{"formula": "monoclinic Ge3Si8C", "sg": "Cm", "case": "-4.5% [100] uniaxial strain, lateral dimensions fixed", "xc": "LDA+SOC", "mean density of states in a window of roughly ±0.4 eV centred on EF [states/eV per atom]": 0.091}
{"formula": "LuAuO2", "sg": "R-3m", "xc": "an optimally tuned hybrid (PBE-based)", "tuned fraction of short-range exact exchange [%]": 31.9, "spatial spread of the Wannier orbital on which the hybrid functional is tuned [Å²]": 1.32}
{"formula": "ScMg6In3B8", "sg": "P-6m2", "xc": "r2SCAN", "crystallographic density Dx [g/cm3]": 4.15, "decomposition energy (negative if stable) [meV per atom]": 30, "cohesive energy [eV atom⁻¹]": 4.20, "Fermi-level density of states [per eV per atom]": 0.25}
{"formula": "cotunnite-type SrH2", "sg": "Pnma", "xc": "an optimally tuned hybrid with spin-orbit coupling", "calculated band gap Eg [eV]": 5.3}
{"formula": "tetragonal SrBa2Cl6", "sg": "I4/mmm", "xc": "r2SCAN+rVV10", "lowest optical phonon frequency [cm-1]": 50, "maximum phonon frequency ω_max [cm-1]": 218}
{"formula": "trigonal Zr2Li3NaN4", "sg": "P3m1", "xc": "r2SCAN", "crystallographic density Dx [g/cm3]": 4.15, "decomposition energy (negative if stable) [meV per atom]": 55, "cohesive energy [eV atom⁻¹]": 4.81}
{"formula": "cubic Cr4FeKSe8", "sg": "F-43m", "xc": "r2SCAN", "volume [Å³ per atom]": 23}
{"formula": "tetragonal Cd2Li2Se3", "sg": "P42/nmc", "xc": "r2SCAN", "shear modulus G [GPa]": 18, "modulus of elasticity in tension [GPa]": 47}
{"formula": "orthorhombic CrAcS3", "sg": "Pnma", "xc": "r2SCAN", "volume [Å³ per atom]": 21}
{"formula": "K3Cu3As2", "sg": "R-3m", "xc": "an independent-particle absorption spectrum (r2SCAN+rVV10, shifted to HSE06's gap)", "optical birefringence at 589 nm": 0.760, "refractive index at 589 nm": 3.33, "calculated offset of the absorption edge above Eg [eV]": 0.01}
{"formula": "ScTiRh2", "sg": "Fm-3m", "case": "(211) surface", "xc": "r2SCAN", "surface energy per unit area [J m⁻²]": 1.8}
{"formula": "Na4OI2", "sg": "I4/mmm", "xc": "DD-r2SCANH with spin-orbit coupling", "Eg^dir − Eg (DD-r2SCANH) [eV]": 0.00}
{"formula": "hexagonal GaBe3Ta2", "sg": "P63/mmc", "xc": "r2SCAN", "crystallographic density Dx [g/cm3]": 10.31, "cohesive energy [eV atom⁻¹]": 5.35, "Fermi-level density of states [per eV per atom]": 0.39}
{"formula": "trigonal InScN2", "sg": "P3m1", "xc": "PW91+SOC", "effective mass of electrons [m₀]": 0.21}
{"formula": "trigonal NbTaC", "sg": "P3m1", "case": "substitutional Sc on the Nb site (site 1 of 3), 8.33% Sc doping", "xc": "PBEsol", "mean density of states in a window of roughly ±0.4 eV centred on EF [states/eV per atom]": 0.425}
{"formula": "tetragonal InZn2LiO4", "sg": "I-4", "xc": "HSE06", "calculated band gap Eg [eV]": 2.7}